Simulation summary

DFT (LDA) run on Mg2H2O3 in P-3m1, -3% uniaxial strain along [11-20] finished: lowest zone-center optical phonon frequency (negative if imaginary) = 86.25 cm^-1
r²SCAN with HSE06 band edges run on BeZnSi2P4 in I-4, Be vacancy (remark: further charges may be stable) finished: no. of unpaired e⁻ (charge +2) = 0.00, no. of unpaired e⁻ (charge -1) = 1, no. of unpaired e⁻ (charge -2) = 0.00
PET-MAD-S 1.6 (machine-learned potential) run on Cu2Pd3Ge in Cmmm, -2% uniaxial strain along [010] finished: lowest zone-center optical phonon frequency (negative if imaginary) = 90.36 cm^-1
DFT-r2SCAN run on Sr4S3 in P-3m1 finished: volume = 31.8 Å³ per atom
DFT-PBEsol run on TiZr3O8 in P-43m, +1.6% biaxial strain in the (001) plane finished: lowest zone-center optical phonon frequency (negative if imaginary) = 121.8 cm^-1, average high-frequency dielectric constant = 5.849, direction-averaged n(0) = 2.418, optical anisotropy Δn (ne − no) = 0.001
SCAN run on Pt4RhFe in Amm2 finished: net spin moment = 0.98 μB/atom
DFT-r2SCAN run on Sr8Mg in I4/mmm finished: calculated E_gap = 0.00 eV
DFT-r2SCAN run on LaInRb2I6 in R3, at 1 GPa (remark: without LO-TO splitting) finished: highest optical phonon frequency at Γ = 134 cm^-1
DFT-r2SCAN run on Ga2In6PtO8 in Fm-3m finished: EFG tensor eigenvalue Vzz for Pt = 0.00 ×10²¹ V/m², EFG tensor eigenvalue Vzz for In = -14.9 ×10²¹ V/m², EFG asymmetry parameter η at the In site = 0.00, absolute value of eQV_zz/h at the indium nucleus = 279 MHz, max. NQR freq. (In) = 46.5 MHz, EFG tensor eigenvalue Vzz for Ga = 0.00 ×10²¹ V/m²
DFT-HSE06 run on HgCeCsS3 in Cmcm finished: calculated E_gap = 2.87 eV
r²SCAN with spin–orbit coupling run on barium orthothiophosphate in P-3m1, hole transport finished: maximum power factor divided by relaxation time at 300 K = 6.0 ×10¹⁰ W/(m K² s), maximum power factor divided by relaxation time at 600 K = 16 ×10¹⁰ W/(m K² s), maximum power factor divided by relaxation time at 900 K = 27 ×10¹⁰ W/(m K² s)
HSE06+D3(BJ) run on VSn3SSe7 in Pm (remark: doubtful: the run may have ended in a false, metastable or unconverged electronic or spin state) finished: calculated E_gap = 0.26 eV
r²SCAN+rVV10 run on Cd3MgTe4 in P-43m, (100) surface plane, terminated by half a plane of Cd over 2 Te, from the bulk band edges finished: surface ionization energy = 5.54 eV
r²SCAN+rVV10 run on C10H18BF3NO3PS in P-1 finished: E above hull = 293 meV atom⁻¹, cohesive energy per atom = 4.38 eV per atom, crystal density = 1.53 g/cc
r²SCAN+U run on CoZnPb2O6 in R3 finished: orbital-resolved DOS at EF for Pb 6s (eV⁻¹ per Pb atom) = 0.001, orbital-resolved DOS at EF for Pb 6p (eV⁻¹ per Pb atom) = 0.001, orbital-resolved DOS at EF for Zn 3d (eV⁻¹ per Zn atom) = 0.008, orbital-resolved DOS at EF for Co 3d (eV⁻¹ per Co atom) = 0.16, orbital-resolved DOS at EF for O 2p (eV⁻¹ per O atom) = 0.024
r²SCAN+rVV10 run on AcSm2Rb3Te6 in C2/m finished: ΔHf = -1.69 eV per atom
DFT-r2SCAN run on RuAsTe in P21/c, at 300 K finished: median free path ℓ of the phonons that carry heat = 82 nm, median phonon group velocity (heat-carrying modes) = 2.8 km s⁻¹, median τ of heat-carrying phonons = 27 ps
r²SCAN with spin–orbit coupling run on RhBa4SbO8 in Cmmm (remark: The undoped crystal's own electrons and holes change the coefficient by 10 μV/K or more up to 10¹⁹ per cm³ at 600 K and up to 10²⁰ at 900 K, and the second set's often at heavier doping and lower temperature too. Those values, of which some even have their sign reversed, hang on the gap, and on giving electrons and holes the same relaxation time. r2SCAN usually makes a gap too narrow. HSE06 gives these bands a gap of 1.84 eV) finished: intrinsic conductivity per unit relaxation time (σ/τ) at T = 300 K = 0.00032 ×10¹⁸ per Ω m s, intrinsic conductivity per unit relaxation time (σ/τ) at T = 600 K = 0.10 ×10¹⁸ per Ω m s, intrinsic conductivity per unit relaxation time (σ/τ) at T = 900 K = 0.89 ×10¹⁸ per Ω m s
DFT-r2SCAN run on Ca2AgSbO6 in P21/m finished: avg. Bader vol. (Ag) = 14.7 Å3, avg. Bader vol. (Ca) = 11.8 Å3, avg. Bader vol. (Sb) = 9.1 Å3, avg. Bader vol. (O) = 13.4 Å3
r²SCAN+rVV10 run on CrScBiO7 in P-3 finished: net spin moment = 0.00 μB/atom
DFT-r2SCAN run on Ti4NiAu in P4/mmm finished: largest spin magnetic moment in an atom-centered sphere = 0.29 Bohr magnetons
PET-OMAD-S (machine-learned potential) run on W3Zn2CdAl6 in Fmmm finished: ΔHf = -0.02 eV per atom
r²SCAN with HSE06 band edges run on PbUO8Se2 in Pmc21, carbon on the oxygen site, site 4c at 0.35 0.35 0.61, in the growth that favours it most (remark: further charges may be stable) finished: ΔHf (EF = E_VBM + Eg/2) = 4.71 eV
r²SCAN+rVV10 shifted to the HSE06 gap run on C13H15AlN2 in P-1 finished: index of refraction at 40° to the a-axis for a wavelength of 589 nm = 1.68, principal refractive index at 589 nm (31° from b) = 1.85, n at 589 nm along the indicatrix axis 33° from the crystallographic c axis = 2.03
r²SCAN+rVV10 run on Ba3CaSe4 in Cmmm finished: E above hull = 47 meV atom⁻¹, cohesive energy per atom = 4.80 eV per atom, crystal density = 4.75 g/cc
r²SCAN with spin–orbit coupling run on ScGe2TaO8 in I-4m2, conduction-band electrons finished: maximum power factor divided by relaxation time at 300 K = 12 ×10¹⁰ W/(m K² s), maximum power factor divided by relaxation time at 600 K = 26 ×10¹⁰ W/(m K² s), maximum power factor divided by relaxation time at 900 K = 30 ×10¹⁰ W/(m K² s)
DFT-r2SCAN run on Zn3ScP3 in P63/mmc finished: bulk modulus B = 87 GPa
DFT-r2SCAN run on Rh3Se8/4H-SiC (0001) metal-semiconductor junction finished: interface energy = 1.32 J/m²
DFT-r2SCAN run on GaV4PN2 in P-6m2 finished: single-crystal elastic constant C11 = 319 GPa, single-crystal elastic constant C12 = 102 GPa, single-crystal elastic constant C13 = 134 GPa, single-crystal elastic constant C33 = 307 GPa, single-crystal elastic constant C44 = 141 GPa
r²SCAN, with independent particles run on Ti3ZnN in Cmcm finished: film extinction coefficient at 365 nm = 2.40, real part of the film's complex refractive index at 365 nm = 2.23
DFT-r2SCAN run on Au4Ag2Sr in I4/mmm finished: ratio of absorption cross-section to particle volume for a small sphere suspended in water at wavelengths of 400 to 700 nm = 30 μm²/μm³, ratio of absorption cross-section to particle volume for a small sphere suspended in water at wavelengths of 700 to 1350 nm = 4.6 μm²/μm³
DFT-r2SCAN run on In6IrBa in P4/mmm finished: crystal density = 8.05 g/cc, decomposition energy ΔEd (compound minus competing phases) = 27 meV atom⁻¹, cohesive energy per atom = 3.35 eV per atom, density of states at the Fermi level = 0.35 per eV per atom